First-principles data

1. AlGaBaS4 in P4/nbm, no. 125: r²SCAN+rVV10 phonon contribution to the Helmholtz free energy (T = 50 K) 42 meV per atom, phonon contribution to the Helmholtz free energy (T = 100 K) 38 meV per atom, phonon contribution to the Helmholtz free energy (T = 200 K) 22 meV per atom, phonon contribution to the Helmholtz free energy (T = 298 K) -4 meV per atom, phonon contribution to the Helmholtz free energy (T = 600 K) -124 meV per atom, phonon contribution to the Helmholtz free energy (T = 1000 K) -341 meV per atom
2. ordered Hf0.5Ti0.5O2 in P2_12_12, no. 18: r²SCAN phonon contribution to the Helmholtz free energy (T = 50 K) 69 meV per atom, phonon contribution to the Helmholtz free energy (T = 100 K) 67 meV per atom, phonon contribution to the Helmholtz free energy (T = 200 K) 59 meV per atom, phonon contribution to the Helmholtz free energy (T = 298 K) 44 meV per atom, phonon contribution to the Helmholtz free energy (T = 600 K) -38 meV per atom, phonon contribution to the Helmholtz free energy (T = 1000 K) -202 meV per atom
3. MoW3Se4S4 in P-6m2, no. 187: r²SCAN+rVV10 phonon contribution to the Helmholtz free energy (T = 50 K) 44 meV per atom, phonon contribution to the Helmholtz free energy (T = 100 K) 42 meV per atom, phonon contribution to the Helmholtz free energy (T = 200 K) 29 meV per atom, phonon contribution to the Helmholtz free energy (T = 298 K) 7 meV per atom, phonon contribution to the Helmholtz free energy (T = 600 K) -102 meV per atom, phonon contribution to the Helmholtz free energy (T = 1000 K) -305 meV per atom
4. TiScAgS4 in Imma, no. 74: r²SCAN phonon contribution to the Helmholtz free energy (T = 50 K) 38 meV per atom, phonon contribution to the Helmholtz free energy (T = 100 K) 35 meV per atom, phonon contribution to the Helmholtz free energy (T = 200 K) 18 meV per atom, phonon contribution to the Helmholtz free energy (T = 298 K) -8 meV per atom, phonon contribution to the Helmholtz free energy (T = 600 K) -130 meV per atom, phonon contribution to the Helmholtz free energy (T = 1000 K) -351 meV per atom
5. In2AlSb3 in I-4m2: r²SCAN+rVV10 phonon contribution to the Helmholtz free energy (T = 50 K) 25 meV per atom, phonon contribution to the Helmholtz free energy (T = 100 K) 19 meV per atom, phonon contribution to the Helmholtz free energy (T = 200 K) -6 meV per atom, phonon contribution to the Helmholtz free energy (T = 298 K) -42 meV per atom, phonon contribution to the Helmholtz free energy (T = 600 K) -196 meV per atom, phonon contribution to the Helmholtz free energy (T = 1000 K) -460 meV per atom
6. ordered CdTe0.8Se0.2 in P3m1, no. 156: r²SCAN+rVV10 phonon contribution to the Helmholtz free energy (T = 50 K) 17 meV per atom, phonon contribution to the Helmholtz free energy (T = 100 K) 8 meV per atom, phonon contribution to the Helmholtz free energy (T = 200 K) -24 meV per atom, phonon contribution to the Helmholtz free energy (T = 298 K) -67 meV per atom, phonon contribution to the Helmholtz free energy (T = 600 K) -245 meV per atom, phonon contribution to the Helmholtz free energy (T = 1000 K) -541 meV per atom
7. Ca3UO6 in R-3: r²SCAN phonon contribution to the Helmholtz free energy (T = 50 K) 58 meV per atom, phonon contribution to the Helmholtz free energy (T = 100 K) 57 meV per atom, phonon contribution to the Helmholtz free energy (T = 200 K) 48 meV per atom, phonon contribution to the Helmholtz free energy (T = 298 K) 30 meV per atom, phonon contribution to the Helmholtz free energy (T = 600 K) -61 meV per atom, phonon contribution to the Helmholtz free energy (T = 1000 K) -239 meV per atom
8. ZrMgSe3 in P2_1/m, no. 11: r²SCAN+rVV10 phonon contribution to the Helmholtz free energy (T = 50 K) 29 meV per atom, phonon contribution to the Helmholtz free energy (T = 100 K) 25 meV per atom, phonon contribution to the Helmholtz free energy (T = 200 K) 4 meV per atom, phonon contribution to the Helmholtz free energy (T = 298 K) -27 meV per atom, phonon contribution to the Helmholtz free energy (T = 600 K) -166 meV per atom, phonon contribution to the Helmholtz free energy (T = 1000 K) -410 meV per atom
9. Sr2Cr3O8 in P-1: r²SCAN+U phonon contribution to the Helmholtz free energy (T = 50 K) 68 meV per atom, phonon contribution to the Helmholtz free energy (T = 100 K) 67 meV per atom, phonon contribution to the Helmholtz free energy (T = 200 K) 59 meV per atom, phonon contribution to the Helmholtz free energy (T = 298 K) 44 meV per atom, phonon contribution to the Helmholtz free energy (T = 600 K) -38 meV per atom, phonon contribution to the Helmholtz free energy (T = 1000 K) -202 meV per atom
10. Ta2Bi2CaO9 in Cmc2_1, no. 36: r²SCAN phonon contribution to the Helmholtz free energy (T = 50 K) 60 meV per atom, phonon contribution to the Helmholtz free energy (T = 100 K) 57 meV per atom, phonon contribution to the Helmholtz free energy (T = 200 K) 46 meV per atom, phonon contribution to the Helmholtz free energy (T = 298 K) 26 meV per atom, phonon contribution to the Helmholtz free energy (T = 600 K) -72 meV per atom, phonon contribution to the Helmholtz free energy (T = 1000 K) -257 meV per atom
11. Hf4ScN5 in I4/m, no. 87: r²SCAN phonon contribution to the Helmholtz free energy (T = 50 K) 62 meV per atom, phonon contribution to the Helmholtz free energy (T = 100 K) 60 meV per atom, phonon contribution to the Helmholtz free energy (T = 200 K) 50 meV per atom, phonon contribution to the Helmholtz free energy (T = 298 K) 32 meV per atom, phonon contribution to the Helmholtz free energy (T = 600 K) -59 meV per atom, phonon contribution to the Helmholtz free energy (T = 1000 K) -235 meV per atom
12. AgZnCrF6 in P-31c: r²SCAN+U phonon contribution to the Helmholtz free energy (T = 50 K) 49 meV per atom, phonon contribution to the Helmholtz free energy (T = 100 K) 46 meV per atom, phonon contribution to the Helmholtz free energy (T = 200 K) 32 meV per atom, phonon contribution to the Helmholtz free energy (T = 298 K) 8 meV per atom, phonon contribution to the Helmholtz free energy (T = 600 K) -102 meV per atom, phonon contribution to the Helmholtz free energy (T = 1000 K) -306 meV per atom
13. CuZr4P in P4/mcc, no. 124: r²SCAN phonon contribution to the Helmholtz free energy (T = 50 K) 31 meV per atom, phonon contribution to the Helmholtz free energy (T = 100 K) 28 meV per atom, phonon contribution to the Helmholtz free energy (T = 200 K) 10 meV per atom, phonon contribution to the Helmholtz free energy (T = 298 K) -18 meV per atom, phonon contribution to the Helmholtz free energy (T = 600 K) -149 meV per atom, phonon contribution to the Helmholtz free energy (T = 1000 K) -381 meV per atom
14. Ag2NdGe2 in I4/mmm, no. 139: r²SCAN phonon contribution to the Helmholtz free energy (T = 50 K) 22 meV per atom, phonon contribution to the Helmholtz free energy (T = 100 K) 16 meV per atom, phonon contribution to the Helmholtz free energy (T = 200 K) -10 meV per atom, phonon contribution to the Helmholtz free energy (T = 298 K) -47 meV per atom, phonon contribution to the Helmholtz free energy (T = 600 K) -205 meV per atom, phonon contribution to the Helmholtz free energy (T = 1000 K) -475 meV per atom
15. SnSiS3 in P21/c: r²SCAN+rVV10 phonon contribution to the Helmholtz free energy (T = 50 K) 44 meV per atom, phonon contribution to the Helmholtz free energy (T = 100 K) 40 meV per atom, phonon contribution to the Helmholtz free energy (T = 200 K) 23 meV per atom, phonon contribution to the Helmholtz free energy (T = 298 K) -3 meV per atom, phonon contribution to the Helmholtz free energy (T = 600 K) -125 meV per atom, phonon contribution to the Helmholtz free energy (T = 1000 K) -343 meV per atom
16. ZnCr5S8 in I-4m2: r²SCAN phonon contribution to the Helmholtz free energy (T = 50 K) 46 meV per atom, phonon contribution to the Helmholtz free energy (T = 100 K) 44 meV per atom, phonon contribution to the Helmholtz free energy (T = 200 K) 32 meV per atom, phonon contribution to the Helmholtz free energy (T = 298 K) 11 meV per atom, phonon contribution to the Helmholtz free energy (T = 600 K) -93 meV per atom, phonon contribution to the Helmholtz free energy (T = 1000 K) -290 meV per atom